Computed values

MgCd₂ZnO₄ [R3m, No. 160] | r2SCAN | cell volume V (hexagonal axes) 334.5 Å³ | number of formula units Z 3 | volume per atom 13.94 Å³
eta-AuSn₄ [Ccce, No. 68] | PET-OMAD-S (machine-learned potential) | cell volume V 496.0 Å³ | number of formula units Z 4 | volume per atom 24.80 Å³
Sr₃O₂Te [P-3m1, No. 164] | MACE-MPA-0+D3(BJ) (machine-learned potential) | unit cell volume (Z = 1) 136.4 Å³ | volume per atom 22.73 Å³
BaSr₂Lu₂O₆ [I4/mmm, No. 139] | MACE-MPA-0+D3(BJ) (machine-learned potential) | conventional cell volume 376.8 Å³ | number of formula units Z 2
InCu [P63/mmc] | PBEsol | unit cell volume 73.06 Å³ | number of formula units Z 2
Nd3S2Br5 [Pnma] | r2SCAN+rVV10 | cell volume (Z = 4) 1108 Å³
BaAg2O2 [I41/amd] | r2SCAN | cell volume V 370.6 Å³ | number of atoms in the cell 20
MgZn₂Te₃ [C222₁, No. 20] | PBEsol | unit-cell volume (Z = 4) 711.9 Å³
Mg₃Hg₅S₈ [R3m, No. 160] | PET-OMAD-S (machine-learned potential) | unit-cell volume (hexagonal axes) 1162 Å³ | number of formula units Z 3
Cd₂ZnCuGe₂O₈ [Pm, No. 6] | PBEsol | unit cell volume (Z = 1) 152.8 Å³
Nb2WMo [Fm-3m] | SevenNet-0 (machine-learned potential) | conventional cell volume 272.3 Å³ | number of atoms in the cell 16
MnFeCo₆ [Amm2, No. 38] | r2SCAN | unit-cell volume 181.8 Å³ | number of atoms in the cell 16 | volume per atom 11.36 Å³
LiAg2NbSe4 [P-42m] | PBE0 | cell volume (Z = 1) 245.1 Å³
Ruddlesden–Popper Na₂La₂Ti₃O₁₀ | SevenNet-l3i5+D3(BJ) (machine-learned potential) | cell volume V (34 atoms) 422.5 Å³
melilite-type Y₂Be₂GeO₇ | r2SCAN | cell volume 262.3 Å³ | number of formula units Z 2 | volume per atom 10.93 Å³
CsCl-type LiAg [Pm-3m] | r2SCAN | unit cell volume (Z = 1) 30.99 Å³
ZnSe [P6222] | vdW-DF3-opt1 | unit cell volume (Z = 3) 121.9 Å³
Ag₆SnSb [Pmm2, No. 25] | SevenNet-l3i5 (machine-learned potential) | volume of the unit cell (8 atoms) 158.2 Å³
B2 LaAg | LAK | volume of the unit cell 60.56 Å³ | number of formula units Z 1 | volume per atom 30.28 Å³
Co₂Ga [Cmcm, No. 63] | r2SCAN | conventional cell volume (12 atoms) 144.1 Å³
Cs₂GaBSe₄ [C2, No. 5] | r2SCAN+rVV10 | cell volume V (Z = 2) 499.4 Å³ | volume per atom 31.21 Å³
NbMo [Fd-3m, No. 227] | LAK | unit cell volume (Z = 8) 278.8 Å³
MgCd₂NiO₄ [P3m1, No. 156] | SevenNet-0 (machine-learned potential) | cell volume 116.5 Å³ | number of formula units Z 1
Ag₃AsO₄ [P-43n, No. 218] | HSE06 | conventional cell volume (Z = 2) 237.1 Å³